Simulation summary

Sb1 Se4 Te1 (C2, #5)
functional: LDA
remark: doubtful: it includes the strain energy of another functional's geometry
energy difference ΔE with respect to the P2/m ordered configuration: 1.304 meV/atom

Ca1 La1 Te4 Y2 (Imma, #74), ordering with Imma symmetry, 46% of pairs unlike
functional: HSE06
remark: doubtful: it includes the strain energy of another functional's geometry
energy difference ΔE with respect to the P2/m ordered configuration: 0.083 meV/atom